formula & space group & case & expt. & method & result \\
\hline
m-lanthanum niobate (LaNbO4) & - & under an applied pressure of 8 GPa & LaNbO4 (fergusonite, C2/c): linear thermal expansion coefficient 17.3 10⁻⁶/K (298 to 773 K, undoped, from unit cell expansion, HT-XRD) & DFT-PBEsol & softest optical mode frequency at q = 0 (negative if unstable) 122.0 cm-1; average linear CTE at room temperature 6.264 ×10⁻⁶ K⁻¹; Grüneisen parameter at room temperature 1.276; C$_p$(300 K) 115.26 J/(mol K); absolute entropy at 298.15 K 115.20 J/(mol K) \\
NaLiN$_2$O$_6$ & #14 & element: Li & - & a learned potential, harmonic, on a structure that the potential relaxed and DFT didn't & upper edge divided by lower edge of the lowest-frequency gap in the phonon spectrum computed with a machine-learning force field (1 without a gap) 1.04; zero-point vibrational energy (ZPVE) from a machine-learning interatomic potential 99.4 meV/atom; harmonic lattice entropy at 298 K from ML force field phonons 190 J/(mol K); Li phonon band center (MLIP) 280 cm-1; 1D u$_{rms}$ (Li, 298 K, ML potential) 0.153 Å \\